Computed values

LuSrSb [I4/mmm] was studied in PBEsol+SOC, where its density of states within about 0.2 eV of the Fermi level equals 1.084 states/eV per atom. Y4O3 [I4/mmm] was studied in r2SCAN, where its density of states within about 0.2 eV of the Fermi level equals 0.605 states/eV per atom. SnCuAu2 [Fm-3m] (at 4 GPa) was studied in WC, where its density of states within about 0.2 eV of the Fermi level equals 0.266 states/eV per atom and its mean Fermi velocity equals 9.269 10⁵ m/s. BaPdCuGa [R3m] was studied in PBEsol, where its density of states within about 0.2 eV of the Fermi level equals 0.617 states/eV per atom, its mean Fermi velocity equals 4.975 10⁵ m/s, its shear modulus (Hill average) equals 21.45 GPa, its Young's modulus (Hill average) equals 57.24 GPa, its elastic constant C11 equals 117.5 GPa and its elastic constant C12 equals 54.14 GPa. Within rSCAN, Pb3Mo2Sb [Fmm2] (on the lattice of Mo2Sn3Sb) is found to have a density of states within about 0.2 eV of the Fermi level of 0.495 states/eV per atom. Within LAK, BaRuRhP2 [I-4m2] is found to have a density of states within about 0.2 eV of the Fermi level of 0.338 states/eV per atom. Within HSE06, the (110) surface of Si2C [I41/amd] (6.9 Å film) is found to have a density of states within about 0.2 eV of the Fermi level of 0.119 states/eV per atom. ZrSnSe3Te [P3m1] (on the lattice of ZrTiSe3Te) was studied in LDA, where its density of states within about 0.2 eV of the Fermi level equals 0.368 states/eV per atom.